Calculated properties

## ScGaAlN$_{3}$ in I4mm, -1.6% [001] uniaxial strain
vdW-DF-C09 results
strain energy per atom: 2.396 meV atom⁻¹
uniaxial normal stress (compression negative): -4.960 GPa

## P212121 GeF2(011) on P4/nmm ThOSe(001)
r2SCAN+rVV10 with HSE06 band edges results
barrier height for holes going from the film to the substrate: -1.31 eV
barrier height for electrons going from the substrate to the film: 2.52 eV